Computed values

crystal  symmetry  system  theory  longest Se bond length in the first coordination shell [angstrom]  strain averaged over the two transverse directions [%]
Hf₂TiS₅Se  Cm  under uniaxial strain of +4.5% in the [100] direction  r²SCAN+D3(BJ)  2.647  -0.787
ZrTiSe₄ (zirconium titanium selenide)  P2/m  under uniaxial strain of -3% in the [010] direction  r²SCAN+D3(BJ)  2.674  0.605